{"compound": "CrB-type YCo", "space_group": "Cmcm, no. 63", "method": "r2SCAN meta-GGA", "maximum local spin magnetic moment μ_spin within a sphere [μB]": 1.48}
{"compound": "Co6Ge2Si", "space_group": "Amm2, no. 38", "method": "r2SCAN meta-GGA", "maximum local spin magnetic moment μ_spin within a sphere [μB]": 1.80}
{"compound": "MnPt8Zn2", "space_group": "C2/m, no. 12", "method": "r2SCAN meta-GGA", "maximum local spin magnetic moment μ_spin within a sphere [μB]": 4.06}
{"compound": "UCu4Ag", "space_group": "F-43m, no. 216", "method": "r2SCAN meta-GGA", "maximum local spin magnetic moment μ_spin within a sphere [μB]": 2.30}
{"compound": "V3CrAl2", "space_group": "Cmmm, no. 65", "method": "r2SCAN meta-GGA", "maximum local spin magnetic moment μ_spin within a sphere [μB]": 2.46}
{"compound": "SrFeZnP", "space_group": "P4/nmm, no. 129", "method": "r2SCAN+rVV10", "maximum local spin magnetic moment μ_spin within a sphere [μB]": 2.35}
{"compound": "Na3PuO4", "space_group": "Cmmm, no. 65", "method": "r2SCAN+U", "maximum local spin magnetic moment μ_spin within a sphere [μB]": 2.70}
{"compound": "CrMo2Te4Se2", "space_group": "R3m, no. 160", "method": "r2SCAN+rVV10", "maximum local spin magnetic moment μ_spin within a sphere [μB]": 2.45}
{"compound": "Tl2PbVCl6", "space_group": "P-1, no. 2", "method": "r2SCAN+U+rVV10", "maximum local spin magnetic moment μ_spin within a sphere [μB]": 2.48}
{"compound": "YFe2O4", "space_group": "P-1", "method": "r2SCAN+U", "maximum local spin magnetic moment μ_spin within a sphere [μB]": 3.86}
{"compound": "TaVSe4", "space_group": "C2/m, no. 12", "method": "r2SCAN+rVV10", "maximum local spin magnetic moment μ_spin within a sphere [μB]": 1.59}
{"compound": "zircon GdVO4", "method": "r2SCAN meta-GGA", "maximum local spin magnetic moment μ_spin within a sphere [μB]": 6.88}
{"compound": "UO2Br", "space_group": "Cmcm, no. 63", "method": "r2SCAN+rVV10", "maximum local spin magnetic moment μ_spin within a sphere [μB]": 0.87}
{"compound": "BaFeO3", "space_group": "Cmcm, no. 63", "method": "r2SCAN+U", "maximum local spin magnetic moment μ_spin within a sphere [μB]": 1.84, "energy of the lowest competing magnetic order relative to the lowest altermagnetic order [meV per magnetic atom]": -21}
{"compound": "Ag2Cr3TaS8", "space_group": "Pm, no. 6", "method": "r2SCAN meta-GGA", "maximum local spin magnetic moment μ_spin within a sphere [μB]": 2.65}
{"compound": "Gd2B5", "space_group": "P2_1/c, no. 14", "method": "r2SCAN meta-GGA", "maximum local spin magnetic moment μ_spin within a sphere [μB]": 7.03, "energy of the lowest competing magnetic order relative to the lowest altermagnetic order [meV per magnetic atom]": -14}
{"compound": "MnSb2Te4", "space_group": "C2/m, no. 12", "method": "r2SCAN+rVV10", "maximum local spin magnetic moment μ_spin within a sphere [μB]": 4.39}
{"compound": "layered LiFeO2", "method": "r2SCAN+U", "maximum local spin magnetic moment μ_spin within a sphere [μB]": 4.00, "measured": "LiFeO2 (tetragonal, I41/amd): ordered moment 4.5 μB (for Fe, 77 K)"}
{"compound": "MnFeAl2", "space_group": "P4/mmm, no. 123", "method": "r2SCAN meta-GGA", "maximum local spin magnetic moment μ_spin within a sphere [μB]": 3.16}
{"compound": "BaCo(AsO4)2", "space_group": "R-3", "method": "r2SCAN+U", "maximum local spin magnetic moment μ_spin within a sphere [μB]": 0.96}
{"compound": "NbCoNiPt", "space_group": "Pmmm, no. 47", "method": "r2SCAN meta-GGA", "maximum local spin magnetic moment μ_spin within a sphere [μB]": 1.15}
{"compound": "RbMn(SO4)2", "space_group": "C2/m", "method": "r2SCAN+U", "maximum local spin magnetic moment μ_spin within a sphere [μB]": 3.45}
{"compound": "GaTi2V2S8", "space_group": "Imm2, no. 44", "method": "r2SCAN meta-GGA", "maximum local spin magnetic moment μ_spin within a sphere [μB]": 1.74, "energy of the lowest competing magnetic order relative to the lowest altermagnetic order [meV per magnetic atom]": -141}